Nb4GaC2 in R-3m / DFT (r2SCAN) / resistivity rise at 300 K: 0.40 % per K / resistivity at 77 K: 3.3 μΩ cm / resistivity of 8nm wire along best of three axes at 300 K: 43 μΩ cm / current weighted mean free path at 300 K: 6.2 nm / Drude lifetime at 300 K: 9.6 fs / electronic thermal conductivity by Wiedemann Franz at 300 K: 28 W/(m K)
tetragonal TiVCr in I4mm / DFT (r2SCAN) / mean Bader charge (Ti): 0.84 e / mean Bader charge (V): -0.03 e / mean Bader charge (Cr): -0.81 e
CaIrO3 in Cmcm, Ca 2p core level, reference: calcium, in space group 225 / DFT (r2SCAN) / binding energy from the Fermi level: 344.94 eV / binding energy shift: -1.26 eV / initial state part of the shift: -3.00 eV / screening part of the shift: 1.74 eV
rhombohedral Ti2BiS in R-3m / DFT (r2SCAN) / permittivity at 633 nm (ε1): -2.4 / permittivity at 633 nm (ε2): 19
orthorhombic Rb5NpF9 in Cmc21, Np-237 Moessbauer spectrometry / DFT (r2SCAN) / isomer shift against NpAl2 (Np): -6 mm/s
molybdenite (molybdenum disulfide) in P63/mmc, O-for-S substitution next to a C-for-S substitution / hybrid DFT (HSE06) (remark: C_S–O_S(0) has its parts in two layers) / binding energy (positive if they attract) (Fermi level at the valence band's top): 0.00 eV / binding energy (positive if they attract) (between neutral defects): 0.00 eV
hexagonal Ba3ZnSb2O9 in P63/mmc / DFT (r2SCAN) / mean Bader charge (Ba): 1.61 e / mean Bader charge (Zn): 1.45 e / mean Bader charge (Sb): 2.96 e / mean Bader charge (O): -1.36 e
tetragonal Ca7Ni4Sn13 in P4/m / DFT (r2SCAN) / field gradient Vzz (Ni): -2.88 ×10²¹ V/m² / field gradient's asymmetry (Ni): 0.06 / quadrupole coupling size (Ni): 11.3 MHz / highest NQR line (Ni): 5.65 MHz